* HoCo3Ga2 [P6/mmm]: r2SCAN meta-GGA gallium electric field gradient (V_zz) -9.92 ×10²¹ V/m², asymmetry parameter η of the Ga EFG tensor 0.82, Ga NQCC (absolute value) 41.0 MHz, highest NQR transition frequency for Ga 22.7 MHz
* Zr5Sb3As [P63/mcm, hexagonal]: r2SCAN meta-GGA shortest Zr–As distance 2.71 Å, shortest Zr–Sb distance 2.95 Å, nearest-neighbour Zr–Zr distance 2.97 Å
* Sc2InN3 [Cmcm, orthorhombic]: r2SCAN meta-GGA wavenumber of the lowest-lying optical phonon at the Brillouin zone centre (negative if imaginary) 126.0 1/cm, average κ_L at 300 K 14.51 W/(m·K), isotropic average of the lattice thermal conductivity tensor at 300 K in the absence of isotopic disorder 14.52 W/(m·K)
* Ti5Mn4Pd [P4/mmm, tetragonal]: r2SCAN meta-GGA E_form -0.24 eV/atom
* ordered Sn0.75Ge0.25O2 [Immm, orthorhombic]: r2SCAN meta-GGA frequency-pressure slope of the highest phonon mode 6.1 cm-1/GPa, mode gamma of the highest-energy phonon 1.58, γ_min for phonon modes with ω ≥ 50 cm-1 -5.4, B 208 GPa
* Mg3Sc4Zr [P4/mmm, tetragonal]: DFT-LDA calculated bandgap 0.00 eV
* Hf2Al3C4 [P63/mmc]: r2SCAN meta-GGA hafnium electric field gradient (V_zz) -0.30 ×10²¹ V/m², asymmetry parameter η of the Hf EFG tensor 0.00, Hf NQCC (absolute value) 24.4 MHz, highest NQR transition frequency for Hf 5.23 MHz
* PrSBr [P21/c, monoclinic]: r2SCAN+rVV10 (remark: 4f levels left out) energy above the hull (EAH) 0.0 meV/atom, density ρ 4.88 g/cm^3 [experiment: density = 4.96 g/cm³ (β, monoclinic, X-ray density)]
* HfZrRu [I4mm, tetragonal]: r2SCAN meta-GGA unscreened Drude plasma frequency ħω_p 4.45 eV, smallest principal Drude plasma energy ħω_p 3.09 eV, lowest-energy plasmon 13.28 eV, solar energy absorption of an opaque layer 44 %, daylight transmission at 10 nm thickness 18 %, bandwidth of hyperbolic dispersion 0.00 eV
* Ca2ScHfBi4 [P2/m, monoclinic]: r2SCAN+rVV10 scandium 3d occupation number per atom 1.7, DOS-weighted average of E − E_F over occupied Sc 3d states -1.45 eV, hafnium 5d occupation number per atom 2.7, bismuth 6s occupation number per atom 1.7, DOS-weighted average of E − E_F over occupied Bi 6s states -10.42 eV, bismuth 6p occupation number per atom 4.2
* Ba3CaSb2O6 [P-3m1]: r2SCAN meta-GGA unscreened Drude plasma frequency ħω_p 2.15 eV, smallest principal Drude plasma energy ħω_p 0.78 eV, lowest-energy plasmon 1.24 eV, energy width of the transparent range above the plasmon 0.00 eV, solar energy absorption of an opaque layer 72 %
* Hf3Sn2S8 [C2/m, monoclinic], (100) surface, Sn-terminated, with 4 S beneath, from the bulk band edges: r2SCAN meta-GGA surface electron affinity χ 3.78 eV
* CoAuS2 [P63/mmc, hexagonal]: r2SCAN meta-GGA CBM effective mass 0.57 m_e
* La2RhAu3Zn4 [P-4m2, tetragonal], neutral vacancy on the Zn sublattice (site 1 of 3), supercell size: 30 atoms: HSE06 hybrid DFT density of states within about 0.4 eV of the Fermi energy 0.479 states/eV per atom
* V8Sn [I4/mmm]: PET-OMAD-S (machine-learned potential) cell volume per atom 13.9 Å3/atom
* Hf2N2S [P-3m1], holes: HSE06 + spin-orbit coupling (S²σ/τ)_max at T = 900 K subject to abs(S) ≥ 100 μV/K 17 ×10¹⁰ W/(m K² s)
* Y4Sn2N [I4/mmm, tetragonal]: r2SCAN meta-GGA average interband contribution to Im(ε) in the 800–2500 nm range 16
* Y2CH2 [P-3m1, trigonal]: HSE06 + spin-orbit coupling intrinsic S at T = 300 K (DOS scattering model) 88 μV/K, intrinsic S at T = 600 K (DOS scattering model) 81 μV/K, intrinsic S at T = 900 K (DOS scattering model) 67 μV/K
* Rb3Hg2Br5Cl2 [I4/mmm, tetragonal]: HSE06 hybrid DFT calculated bandgap 0.77 eV
* Ta2Nb [I4/mmm, tetragonal]: MS-PBEl cell volume per atom 17.8 Å3/atom
* Zn2InTaO6 [R3, rhombohedral]: r2SCAN meta-GGA magnetic moment 0.00 μ_B/atom
* CaMg5Pd [Cmcm], spin-orbit: if heavy: r2SCAN meta-GGA line resistivity at 8 nm linewidth and 300 K (square cross-section, r2SCAN with any spin-orbit coupling correction) 16.6 μΩ cm
* amorphous Si84Ta16 oxynitride with 26% N: a learned potential density ρ 3.406 g/cm^3, number density 71.879 atoms/nm³, mean cation coordination number 4.150
* Al4AsS3 [I4/mmm, tetragonal], uniaxial strain ∥ [001]: +2.4%: HSEsol density of states within about 0.2 eV of the Fermi energy 0.287 states/eV per atom, strain energy 3.958 meV/atom, uniaxial tensile stress (negative in compression) 2.690 GPa
* Mg6Cd2O [Fm-3m, cubic]: r2SCAN+rVV10 elongation of the Wulff shape 1, flatness of the Wulff construction 1, mean surface energy of the equilibrium morphology 0.827 J/m2, E_form (5 nm NP) -0.463 eV/atom, ECS sphericity 0.96
* BaGd2Se3 [C2/m, monoclinic], under biaxial strain of +1.6% in the (100) plane: GGA-PBEsol density of states within about 0.4 eV of the Fermi energy 1.801 states/eV per atom, maximum local spin moment 6.886 Bohr magnetons, strain energy 4.494 meV/atom, avg. in-plane stress (+ = tension) 1.610 GPa
* WBC [Pnma, orthorhombic]: r2SCAN meta-GGA modulus of rigidity 198.6 GPa, Young's modulus 486 GPa
* MgTeO4 [P2/c, monoclinic], calculated at 600 K: r2SCAN meta-GGA lattice thermal conductivity 6.0 W/(m·K), lattice thermal conductivity κ_pure of isotopically pure material 6.0 W/(m·K), polycrystalline lattice thermal conductivity (100 nm grain size) 4.5 W/(m·K), lattice thermal diffusivity 1.7 mm²/s, heat capacity at constant volume (C_v) 3.41 MJ/(m³ K), heat-capacity-weighted mean anharmonic linewidth relative to frequency (%) 2.4
* I-43d Bi4Si3O12(110)/F-43m GaAs(110) heterojunction: r2SCAN+rVV10 with HSE06 band edges barrier height for holes going from the film to the substrate -2.11 eV, barrier height for electrons going from the substrate to the film 1.41 eV
* glassy Ge36Te64: r2SCAN+rVV10 (remark: a learned potential made the glass; this method failed its lab check; its conductivities tend to be low) κ_AF at 600 K 0.145 W/(m·K)
* GaAl3N4 [Pm], electrons: r2SCAN + spin-orbit coupling S (300 K, doping 1e+18 cm⁻³) -334 μV/K, S (300 K, doping 1e+19 cm⁻³) -152 μV/K, S (300 K, doping 1e+20 cm⁻³) -42 μV/K
* ordered Hf0.5Zr1.5SnN [P3m1, trigonal]: r2SCAN meta-GGA ω_p 5.40 eV, rms band velocity at the Fermi level 6.68 ×10⁵ m/s, electrical resistivity times electron MFP 12.2 ×10⁻¹⁶ Ω m², lowest free-carrier plasma energy 3.37 eV, largest principal value of ω_p 6.17 eV, figure of merit ρλ along the optimal transport axis 9.44 ×10⁻¹⁶ Ω m²